Computed values

r2SCAN meta-GGA gives CdPtCa (Pnma) a volume of the conventional unit cell of 265.0 Å³, a number of formula units Z of 4 and a volume per atom of 22.08 Å³.
r2SCAN meta-GGA predicts that SnGaPt<sub>4</sub>Y<sub>4</sub> (P4/mnc) has a volume of the conventional unit cell of 431.2 Å³ and a number of formula units Z of 2.
r²SCAN+rVV10 predicts that InTe (indium monotelluride) (P6<sub>3</sub>/mmc) has a volume of the conventional unit cell (Z = 2) of 119.8 Å³.
SCAN+rVV10 predicts that ZnPdLa<sub>2</sub>O<sub>6</sub> (R-3) has a volume of the conventional unit cell (hexagonal axes) of 367.1 Å³ and a number of atoms in the cell of 30.
MACE-MPA-0 (machine-learned potential) predicts that Nb2Ti2C3N (I4/mmm) has a volume of the conventional unit cell (Z = 2) of 170.3 Å³.
r2SCAN meta-GGA predicts that PtAcI (P-3m1) has a volume of the conventional unit cell of 217.9 Å³ and a number of atoms in the cell of 6.
PBE0-1/3 predicts that CdMgSeS (I4<sub>1</sub>md) has a volume of the conventional unit cell of 323.7 Å³ and a number of formula units Z of 4.
HSE06 hybrid DFT gives AgAsSe<sub>2</sub> (R-3m) a volume of the conventional unit cell (hexagonal axes, 12 atoms) of 257.2 Å³.
DFT (PBEsol) predicts that TaAs (tantalum arsenide) (I4<sub>1</sub>md) has a volume of the conventional unit cell (8 atoms) of 136.7 Å³.
MACE-MPA-0 (machine-learned potential) gives HfSi<sub>2</sub>N<sub>4</sub> (Pm) a volume of the conventional unit cell of 173.9 Å³, a number of atoms in the cell of 14 and a volume per atom of 12.42 Å³.
DFT-LDA gives L21 GaCu<sub>2</sub>Sc a volume of the conventional unit cell (16 atoms) of 219.4 Å³.
DFT (PBEsol) gives PbBPO<sub>5</sub> (lead borophosphate) (P3<sub>2</sub>21) a volume of the conventional unit cell of 285.0 Å³, a number of atoms in the cell of 24 and a volume per atom of 11.87 Å³.